Simulation summary

Crystal & Space group & Functional & Density of electronic states at ε$_F$ [per eV per atom] \\
\hline
NbCrP & Pnma & DFT (r2SCAN) & 0.36 \\
La$_8$SiAs$_3$Te$_4$ & R$\bar{3}$m, rhombohedral & r²SCAN+rVV10 & 0.42 \\
Zr$_2$Mn$_3$Ru & P6$_3$/mmc, hexagonal & DFT (r2SCAN) & 0.92 \\
Hf$_4$RhCu & P4/mmm, tetragonal & DFT (r2SCAN) & 0.55 \\
Mn$_2$Pd$_5$As & Pbam, orthorhombic & DFT (r2SCAN) & 0.40 \\
CrMnPt$_{14}$ & P4/mmm, tetragonal & DFT (r2SCAN) & 1.21 \\
Ca$_3$Zn$_2$Si$_4$ & C2/m, monoclinic & DFT (r2SCAN) & 0.23 \\
Fe3Si & Immm & DFT (r2SCAN) & 0.51 \\
BaYNiSe$_3$ & Cmcm, orthorhombic & r²SCAN+rVV10 & 0.22 \\
Na$_2$Cu$_2$TiTe$_4$ & C2/m, monoclinic & r²SCAN+rVV10 & 0.14 \\
Ta3Nb4W4 & C2/m & DFT (r2SCAN) & 0.90 \\
Pt$_2$AuB & R3m, rhombohedral & DFT (r2SCAN) & 0.28 \\